At the r²SCAN level, HfZnN2 (space group I-42d) shows a mean Bader basin volume (Zn) of 11.3 Å³, a mean Bader basin volume (Hf) of 12.4 Å³ and a mean Bader basin volume (N) of 15.0 Å³.

According to r2SCAN+rVV10, NbTaAgS4 (space group P3m1) has a mean Bader basin volume (Ag) of 19.4 Å³, a mean Bader basin volume (Ta) of 12.9 Å³, a mean Bader basin volume (Nb) of 13.0 Å³ and a mean Bader basin volume (S) of 21.4 Å³.

At the r2SCAN+U level, CuHg2TeO6 (space group C2/m) shows a mean Bader basin volume (Cu) of 10.0 Å³, a mean Bader basin volume (Hg) of 17.4 Å³, a mean Bader basin volume (Te) of 8.6 Å³ and a mean Bader basin volume (O) of 11.7 Å³.

At the r2SCAN+rVV10 level, MoTa4S8 (space group P-3m1) shows a mean Bader basin volume (Ta) of 12.8 Å³, a mean Bader basin volume (Mo) of 13.8 Å³ and a mean Bader basin volume (S) of 21.1 Å³.

At the r²SCAN level, Pd9Nb2Zr (space group I4/mmm) shows a mean Bader basin volume (Zr) of 12.6 Å³, a mean Bader basin volume (Nb) of 12.9 Å³ and a mean Bader basin volume (Pd) of 16.5 Å³.

At the r²SCAN level, In2Pd3Zr (space group P4/mmm) shows a mean Bader basin volume (Zr) of 13.2 Å³, a mean Bader basin volume (Pd) of 19.9 Å³ and a mean Bader basin volume (In) of 17.8 Å³.

At the r²SCAN level, Au2CuPd (space group P4/mmm) shows a mean Bader basin volume (Pd) of 15.3 Å³, a mean Bader basin volume (Cu) of 10.7 Å³ and a mean Bader basin volume (Au) of 17.7 Å³.

At the r²SCAN level, In4Pt15Mn (space group P4/mmm) shows a mean Bader basin volume (Mn) of 9.7 Å³, a mean Bader basin volume (Pt) of 17.2 Å³ and a mean Bader basin volume (In) of 12.7 Å³.

According to r2SCAN+rVV10, InRbCs2O3 (space group C2/m) has a mean Bader basin volume (Cs) of 34.0 Å³, a mean Bader basin volume (Rb) of 25.2 Å³, a mean Bader basin volume (In) of 16.0 Å³ and a mean Bader basin volume (O) of 18.4 Å³.

According to r2SCAN+U, Mg14NiCoO16 (space group P4/mmm) has a mean Bader basin volume (Mg) of 4.4 Å³, a mean Bader basin volume (Ni) of 8.7 Å³, a mean Bader basin volume (Co) of 8.8 Å³ and a mean Bader basin volume (O) of 13.6 Å³.

According to r²SCAN, K3NO4 (space group Pnma) has a mean Bader basin volume (K) of 19.0 Å³, a mean Bader basin volume (N) of 4.1 Å³ and a mean Bader basin volume (O) of 15.0 Å³.

According to r2SCAN+U, PdNi3Ag3O8 (space group C2/m) has a mean Bader basin volume (Ag) of 20.2 Å³, a mean Bader basin volume (Ni) of 7.7 Å³, a mean Bader basin volume (Pd) of 10.6 Å³ and a mean Bader basin volume (O) of 11.3 Å³.

According to r²SCAN, Pt9RhMn2 (space group P4/mmm) has a mean Bader basin volume (Mn) of 9.5 Å³, a mean Bader basin volume (Rh) of 13.5 Å³ and a mean Bader basin volume (Pt) of 16.4 Å³.

At the r²SCAN level, TiZr2N3 (space group Immm) shows a mean Bader basin volume (Zr) of 11.0 Å³, a mean Bader basin volume (Ti) of 8.6 Å³ and a mean Bader basin volume (N) of 12.3 Å³.

At the r²SCAN level, Ti4GeAs7 (space group Pm) shows a mean Bader basin volume (Ti) of 10.1 Å³, a mean Bader basin volume (Ge) of 17.0 Å³ and a mean Bader basin volume (As) of 20.5 Å³.

According to r²SCAN, BaInAlF6 (space group P3m1) has a mean Bader basin volume (Ba) of 23.5 Å³, a mean Bader basin volume (In) of 23.0 Å³, a mean Bader basin volume (Al) of 3.0 Å³ and a mean Bader basin volume (F) of 13.5 Å³.

According to r²SCAN, InCo3Y3 (space group Cmcm) has a mean Bader basin volume (Y) of 16.9 Å³, a mean Bader basin volume (Co) of 21.8 Å³ and a mean Bader basin volume (In) of 25.9 Å³.

At the r2SCAN+U+rVV10 level, VTl4Cl6 (space group P4/mnc) shows a mean Bader basin volume (Tl) of 29.2 Å³, a mean Bader basin volume (V) of 11.3 Å³ and a mean Bader basin volume (Cl) of 29.2 Å³.

At the r2SCAN+rVV10 level, CdHgKCl5 (space group C2/c) shows a mean Bader basin volume (K) of 22.1 Å³, a mean Bader basin volume (Hg) of 24.9 Å³, a mean Bader basin volume (Cd) of 16.1 Å³ and a mean Bader basin volume (Cl) of 32.1 Å³.

According to r²SCAN, Sn2Mn2Sc (space group I4/mmm) has a mean Bader basin volume (Sc) of 14.2 Å³, a mean Bader basin volume (Mn) of 15.9 Å³ and a mean Bader basin volume (Sn) of 30.3 Å³.

At the r2SCAN+rVV10 level, C12H20F2GeN2O2 (space group C2/c) shows a mean Bader basin volume (N) of 11.5 Å³, a mean Bader basin volume (H) of 6.3 Å³, a mean Bader basin volume (Ge) of 7.7 Å³, a mean Bader basin volume (C) of 7.9 Å³, a mean Bader basin volume (O) of 16.2 Å³ and a mean Bader basin volume (F) of 16.5 Å³.

At the r²SCAN level, InRhNi2Sc4 (space group R-3m) shows a mean Bader basin volume (Sc) of 11.2 Å³, a mean Bader basin volume (Ni) of 21.2 Å³, a mean Bader basin volume (Rh) of 26.5 Å³ and a mean Bader basin volume (In) of 27.2 Å³.

According to r²SCAN, PtLa4N2 (space group Cmcm) has a mean Bader basin volume (La) of 23.2 Å³, a mean Bader basin volume (Pt) of 33.4 Å³ and a mean Bader basin volume (N) of 16.9 Å³.

According to r2SCAN+U, Ni2K3Cl7 (space group I4/mmm) has a mean Bader basin volume (K) of 21.2 Å³, a mean Bader basin volume (Ni) of 10.1 Å³ and a mean Bader basin volume (Cl) of 29.2 Å³.

At the r²SCAN level, RhCo5W2 (space group Amm2) shows a mean Bader basin volume (W) of 13.5 Å³, a mean Bader basin volume (Co) of 10.9 Å³ and a mean Bader basin volume (Rh) of 14.6 Å³.

According to r2SCAN+rVV10, V2CSe2 (space group R-3m) has a mean Bader basin volume (V) of 8.3 Å³, a mean Bader basin volume (C) of 11.4 Å³ and a mean Bader basin volume (Se) of 23.8 Å³.

At the r²SCAN level, Ga2AgY5 (space group I4/mcm) shows a mean Bader basin volume (Y) of 20.4 Å³, a mean Bader basin volume (Ag) of 43.3 Å³ and a mean Bader basin volume (Ga) of 32.5 Å³.

At the r²SCAN level, Nb2GeB (space group P63/mmc) shows a mean Bader basin volume (Nb) of 13.7 Å³, a mean Bader basin volume (Ge) of 19.8 Å³ and a mean Bader basin volume (B) of 12.4 Å³.

At the r²SCAN level, Ga3In2Ba3 (space group P63/mmc) shows a mean Bader basin volume (Ba) of 30.9 Å³, a mean Bader basin volume (In) of 37.4 Å³ and a mean Bader basin volume (Ga) of 25.7 Å³.

At the r²SCAN level, Cu4NaSb2 (space group R-3m) shows a mean Bader basin volume (Na) of 10.4 Å³, a mean Bader basin volume (Cu) of 13.5 Å³ and a mean Bader basin volume (Sb) of 33.8 Å³.

At the r2SCAN+rVV10 level, antiperovskite SnSr3O shows a mean Bader basin volume (Sr) of 20.3 Å³, a mean Bader basin volume (Sn) of 56.9 Å³ and a mean Bader basin volume (O) of 16.6 Å³.

According to r2SCAN+rVV10, OsKH2Cl8 (space group P-1) has a mean Bader basin volume (K) of 21.9 Å³, a mean Bader basin volume (Os) of 12.8 Å³, a mean Bader basin volume (H) of 3.5 Å³ and a mean Bader basin volume (Cl) of 29.0 Å³.